r²SCAN+U gives a CdNiO₃(101̄4) slab [R3̄] (no spin) (remark: may be polar) a specific surface energy of 1.37 J m-2. DFT-r2SCAN predicts that ScCoAl₂ [Cmcm] has an average net Bader charge per Sc atom of 1.53 e, an average net Bader charge per Co atom of -3.46 e and an average net Bader charge per Al atom of 0.97 e. r²SCAN with HSE06 band edges predicts that a native O interstitial (Oᵢ) in YOF (yttrium oxyfluoride) [Pnma] has a zero-phonon line for electron capture in charge state 0 of 4.49 eV and a Franck–Condon shift for electron capture at charge 0 of 4.48 eV. PET-OMAD-S (machine-learned potential) predicts that Al2ZnSnN4 [Pm] (remark: without LO-TO splitting) has a top zone-centre optical mode of 721 1/cm. r²SCAN+rVV10 predicts that a Cu₂ZnSnTe₃Se(001) slab [Cm] has a specific surface energy of 0.46 J m-2. DFT-HSE06 predicts that Se-site Br (Br_Se) in hexagonal zinc selenide has a (0/1+) defect level above the top of the valence band of 2.43 eV and a (0/1+) defect level below the bottom of the conduction band of 0.02 eV. DFT-r2SCAN predicts that SmNiGe₃ [Cmmm] has a density of states at the Fermi energy of 0.26 per eV per atom. DFT-r2SCAN predicts that ThNiGe₂ [Cmcm] has a magnetic moment of 0.00 μ_B/atom. r²SCAN+U predicts that PtVO2 [C2/m] has a ΔH_f of -1.70 eV per atom. PET-OMat-S (machine-learned potential) gives LaInWO6 [P312] a single-crystal elastic constant C44 of 46.26 GPa, a Poisson's ratio ν_H in the Hill approximation of 0.337, a longitudinal wave velocity of the polycrystalline aggregate of 5.215 km/s, a transverse sound velocity v_t of the polycrystalline aggregate of 2.586 km/s and a Debye temperature (elastic) of 352.2 K. DFT-r2SCAN gives NbRu₃Ga₂ [P4/mmm] a number of 4p electrons per gallium atom in filled states of 2.1 and an occupied Ga 4p band center relative to the Fermi level of -3.97 eV. r²SCAN+rVV10 gives Ba₂AgAs [R3̄m] a bulk modulus B_0 of 24 GPa. DFT-r2SCAN predicts that the 99Ru Mössbauer spectrum of U₂RuPt₃Si₄ [P4̄m2] has a Ru IS vs. Ru metal of -0.38 mm/s, a nuclear quadrupole coupling constant of ruthenium of -0.84 mm/s, a zz component of the Ru electric-field-gradient tensor in its principal axis system of -10.9 ×10²¹ V/m² and an asymmetry parameter η of the Ru EFG tensor of 0.00. r²SCAN+U+rVV10 gives CrF₅ (chromium pentafluoride) [Pbcm] an average volume of chromium atoms by Bader partitioning of 5.9 Å3 and an average volume of fluorine atoms by Bader partitioning of 13.8 Å3. DFT-r2SCAN gives ZrNbSi [I4/mmm] a number of 4d electrons per zirconium atom in filled states of 3.1, an occupied Zr 4d band center relative to the Fermi level of -1.84 eV, a number of 4d electrons per niobium atom in filled states of 4.3, an occupied Nb 4d band center relative to the Fermi level of -2.16 eV, a number of 3p electrons per silicon atom in filled states of 3.0 and an occupied Si 3p band center relative to the Fermi level of -2.86 eV. DFT-r2SCAN predicts that NiPd₂Ag [P4/mmm] has an avg. Im ε_inter for λ from 800 to 2500 nm of 47.